| Crystal | Symmetry | Case | Functional | Result | experimental value |
|---|---|---|---|---|---|
| orthorhombic AgBiSe3 | Cmcm, No. 63 | - | r2SCAN+rVV10 | volume per atom 25.4 Å3/atom | - |
| orthorhombic LaInO3 | Pnma | - | r2SCAN | specific heat capacity at 300 K 0.350 J/(g K) | - |
| monoclinic FeCoAl3 | C2/m, No. 12 | - | r2SCAN | calculated band gap 0.00 eV | - |
| α-boron oxide | P3_121, No. 152 | - | diffusion Monte Carlo on cohesion (with LDA's fixed nodes, against r2SCAN) | ΔE_coh (DMC − DFT) -0.01 eV atom⁻¹ | - |
| rhombohedral BiI3 | R-3 | - | r2SCAN+SOC | undoped a-axis Seebeck coefficient at 900 K -517 uV/K; undoped c-axis Seebeck coefficient at 900 K -253 uV/K | - |
| tetragonal FePt2Be | P4/mmm, No. 123 | - | PBEsol+DMFT at 600 K with a fixed double counting, paramagnetic | DMFT-calculated electronic gap of the paramagnet 0.0 eV; instantaneous on-site magnetic moment m_inst (DMFT) 2.911 Bohr magnetons; DMFT persistent local moment 2.74 Bohr magnetons | - |
| rhombohedral Rb2Mg(SeO3)2 | R-3m, No. 166 | - | r2SCAN | m_e* 2.60 m₀ | - |
| tetragonal FeRh2Pt | P4/mmm, No. 123 | neutral Rh_Pt center, 32-atom cell, chemical potentials of the pure elements | PET-OMat-S (machine-learned potential) | E_f 0.38 eV | - |
| rhombohedral Fe3Co4 | R-3m, No. 166 | - | r2SCAN+SOC | magnetocrystalline anisotropy K -0.28 MJ/m³; magnetic anisotropy ΔE -0.020 meV per magnetic atom; spin contribution to the magnetization 2.36 T | - |
| α-Mg2V2O7 | P21/c | - | r2SCAN | Fröhlich coupling constant α for electrons 8.59; average energy of the polar longitudinal-optic modes 78 meV | - |
| orthorhombic La2SnSe | Cmcm, No. 63 | - | r2SCAN+rVV10 | imaginary part of the interband dielectric function at 3 eV 7.2; imaginary part of the interband dielectric function at 5 eV 8.4 | - |
| A15 Cr3Ir | - | - | r2SCAN-L | DOS within ~0.2 eV of E_F 1.501 states/eV per atom | - |
| monoclinic Ba2CaLaSe4 | P2/m, No. 10 | - | r2SCAN+rVV10 | second-order elastic constant C44 43.1 GPa; second-order elastic constant C55 42.0 GPa; second-order elastic constant C66 29.8 GPa; second-order elastic constant C15 -15.8 GPa; second-order elastic constant C25 16.1 GPa; second-order elastic constant C35 0.0 GPa | - |
| tetragonal SrMg3TiN4 | I4_1/a, No. 88 | C_N center, Wyckoff site 16f, x = 0.08, y = 0.08, z = 0.69 | r2SCAN with HSE06 band edges | E_ZPL (electron capture, initial charge 0) 2.14 eV; lattice relaxation energy for electron capture by the 0 charge state 0.59 eV; mean phonon energy of the q → q − 1 electron-capture transition with q = 0 64 meV; HR factor S, lower limit (e⁻ capture, charge state 0) 9.1; classical activation energy for non-radiative electron capture by a centre of charge 0 1.03 eV; PL peak position for radiative electron capture by the 0 charge state 1.55 eV | - |
| trigonal BiGaTeO6 | P312, No. 149 | T/K = 600 | r2SCAN | lattice component of thermal conductivity (κ_l) 2.9 W/(m·K); lattice thermal conductivity without isotope scattering 2.9 W/(m·K); polycrystalline lattice thermal conductivity (100 nm grain size) 2.4 W/(m·K); thermal diffusivity α (lattice only) 0.96 mm²/s; volumetric heat capacity at constant volume 2.98 MJ/(m³ K); heat-capacity-weighted relative anharmonic linewidth (% of phonon frequency) 3.7 | - |
| Ta4GaGe | P4/mcc | - | r2SCAN | ρλ figure of merit along the worst transport axis 36.4 ×10⁻¹⁶ Ω m² | - |
| cubic Y3Mg3Co | Fd-3m, No. 227 | - | r2SCAN | plasma energy 2.20 eV; Fermi velocity v_F (rms) 2.36 ×10⁵ m/s; product of electrical resistivity ρ and carrier mean free path λ 26.8 ×10⁻¹⁶ Ω m² | - |
| NbAl3 on GaN(0001) | - | - | r2SCAN | specific interface energy γ_i -0.49 J m-2 | - |
| monoclinic MnNi4Zn | C2/m, No. 12 | - | r2SCAN | Mn 3d projected DOS at the Fermi level (states/eV per Mn atom) 0.29; Ni 3d projected DOS at the Fermi level (states/eV per Ni atom) 0.83; Zn 3d projected DOS at the Fermi level (states/eV per Zn atom) 0.018 | - |
| trigonal Pb3Zn3PoO6(PO4)2 | P321, No. 150 | - | r2SCAN | valence-band separation E_v1 − E_v2 0.00 eV | - |
| triclinic Li2MnO2F | P-1, No. 2 | - | r2SCAN+U | hole mass 16° off the bc-plane normal 1.9 m₀; hole effective mass at 16° from the b axis 11 m₀ | - |
| tetragonal CuAuAl2Se4 | I-42m, No. 121 | - | r2SCAN | occupied Se 4p band center relative to the valence band maximum -3.98 eV | - |
| La2RhAl | Amm2 | - | r2SCAN | bulk modulus K 56 GPa | - |
| 1T-zirconium disulfide | - | - | PBEsol | low-frequency dielectric constant 35.4 | static permittivity = 34.5 (in the basal plane, infrared reflectivity) |